First-principles data

BaAuSn3 in I4mm, (100) surface, 10.0 Å film
functional: mBEEF
remark: doubtful
DOS within ~0.2 eV of E$_{F}$: 0.310 states/eV per atom

MnAu$_{2}$Ga intermetallic in Fm$\bar{3}$m
functional: PBEsol
DOS within ~0.2 eV of E$_{F}$: 0.400 states/eV per atom
Fermi-surface average of v$_{F}$: 7.915 10⁵ m/s
spin polarisation of the electronic states near the Fermi level: -19.80 %
second-order elastic constant C$_{11}$: 134.1 GPa
second-order elastic constant C$_{12}$: 134.2 GPa
second-order elastic constant C$_{44}$: 50.25 GPa

TiMo$_{3}$ intermetallic in Cmmm, (010) face, 6.7 Å thin film
functional: PBEsol
DOS within ~0.2 eV of E$_{F}$: 1.226 states/eV per atom

TiAu2 in P6/mmm
functional: r²SCAN
DOS within ~0.2 eV of E$_{F}$: 0.683 states/eV per atom
Fermi-surface average of v$_{F}$: 4.469 10⁵ m/s
arithmetic mean of the Voigt and Reuss shear moduli: 39.60 GPa
Hill Young's modulus E$_{H}$: 110.0 GPa
second-order elastic constant C$_{11}$: 252.7 GPa
second-order elastic constant C$_{12}$: 186.9 GPa

CoGa$_{2}$ intermetallic in Fddd, (010) face, 6.5 Å thin film
functional: optPBE-vdW
DOS within ~0.2 eV of E$_{F}$: 0.792 states/eV per atom

nickel lithium arsenide (NiLiAs) in F$\bar{4}$3m
functional: PBEsol
DOS within ~0.2 eV of E$_{F}$: 0.564 states/eV per atom
Fermi-surface average of v$_{F}$: 6.549 10⁵ m/s
arithmetic mean of the Voigt and Reuss shear moduli: 32.40 GPa
Hill Young's modulus E$_{H}$: 87.37 GPa
second-order elastic constant C$_{11}$: 136.2 GPa
second-order elastic constant C$_{12}$: 76.03 GPa

Mn2FeSn in F-43m
functional: LDA (VWN)
DOS within ~0.2 eV of E$_{F}$: 1.107 states/eV per atom
Fermi-surface average of v$_{F}$: 2.140 10⁵ m/s
spin polarisation of the electronic states near the Fermi level: -24.95 %
maximum spin magnetic moment on a single atom: 2.964 Bohr magnetons

1T-palladium diselenide, under uniaxial strain of +2% in the [0001] direction, other dimensions fixed
functional: LDA
DOS within ~0.2 eV of E$_{F}$: 0.410 states/eV per atom
Fermi-surface average of v$_{F}$: 5.806 10⁵ m/s
strain energy E$_{s}$: 2.226 meV atom⁻¹
axial stress under uniaxial loading (tensile positive): 1.789 GPa

Pd$_{2}$Ni$_{2}$GeTa in P4mm
functional: LDA
DOS within ~0.2 eV of E$_{F}$: 0.435 states/eV per atom

LaPtTe in P-6m2
functional: r2SCAN+rVV10
DOS within ~0.2 eV of E$_{F}$: 0.725 states/eV per atom
Fermi-surface average of v$_{F}$: 3.663 10⁵ m/s

barium palladium gallium silicide (BaPdGaSi$_{2}$) in I4mm
functional: LAK
DOS within ~0.2 eV of E$_{F}$: 0.315 states/eV per atom

scandium nickel silicide (Sc$_{2}$Ni$_{2}$Si) in Immm
functional: r2SCAN+rVV10
DOS within ~0.2 eV of E$_{F}$: 0.720 states/eV per atom

cobalt hafnium silicide (Co$_{2}$HfSi$_{2}$) in I4/mmm, +3% equibiaxial strain in (100), other strain components zero
functional: r2SCAN+SOC
DOS within ~0.2 eV of E$_{F}$: 0.458 states/eV per atom
strain energy E$_{s}$: 33.02 meV atom⁻¹
avg. in-plane stress (+ = tension): 12.55 GPa

Ti$_{4}$TaAl$_{5}$ intermetallic in P4/mmm, (001) biaxial strain, ε = -0.8%
functional: r²SCAN
DOS within ~0.2 eV of E$_{F}$: 0.710 states/eV per atom
strain energy E$_{s}$: 1.504 meV atom⁻¹
avg. in-plane stress (+ = tension): -1.781 GPa

Heusler LiIrGa$_{2}$
functional: LDA
DOS within ~0.2 eV of E$_{F}$: 0.377 states/eV per atom
Fermi-surface average of v$_{F}$: 8.282 10⁵ m/s

B2 cobalt aluminide in Pm$\bar{3}$m
functional: r2SCAN-L
DOS within ~0.2 eV of E$_{F}$: 0.437 states/eV per atom
Fermi-surface average of v$_{F}$: 2.750 10⁵ m/s

RuW$_{3}$CN$_{3}$ in P$\bar{6}$m2, at the lattice parameters of NbW$_{3}$CN$_{3}$
functional: BEEF-vdW
DOS within ~0.2 eV of E$_{F}$: 0.649 states/eV per atom

Rh$_{3}$Cu$_{2}$In intermetallic in P4/mmm, at the lattice parameters of Rh$_{3}$Zn$_{2}$In
functional: HSE06
DOS within ~0.2 eV of E$_{F}$: 0.471 states/eV per atom
spin polarisation of the electronic states near the Fermi level: -59.03 %
maximum spin magnetic moment on a single atom: 1.212 Bohr magnetons

hafnium ruthenium vanadium silicide (HfRuVSi$_{2}$) in I$\bar{4}$m2
functional: LDA
DOS within ~0.2 eV of E$_{F}$: 1.004 states/eV per atom
maximum spin magnetic moment on a single atom: 0.000 Bohr magnetons

ruthenium lead phosphide (RuPb$_{4}$P$_{4}$) in P1
functional: rSCAN
DOS within ~0.2 eV of E$_{F}$: 0.191 states/eV per atom

Mo$_{3}$CAs in Cmcm, (001) biaxial strain, ε = +0.5%
functional: LDA
DOS within ~0.2 eV of E$_{F}$: 0.751 states/eV per atom

tantalum niobium carbide (Ta$_{2}$Nb$_{2}$C$_{5}$) in Cm
functional: optB88-vdW
DOS within ~0.2 eV of E$_{F}$: 0.394 states/eV per atom

Hf$_{4}$BP$_{3}$ in Pm$\bar{3}$m, under 6 GPa
functional: PBEsol
DOS within ~0.2 eV of E$_{F}$: 0.347 states/eV per atom

molybdenum phosphide (MoP) in P$\bar{6}$m2, +2% equibiaxial strain in (11$\bar{2}$0), other strain components zero
functional: HISS
DOS within ~0.2 eV of E$_{F}$: 0.281 states/eV per atom
Fermi-surface average of v$_{F}$: 8.037 10⁵ m/s
strain energy E$_{s}$: 22.81 meV atom⁻¹
avg. in-plane stress (+ = tension): 12.53 GPa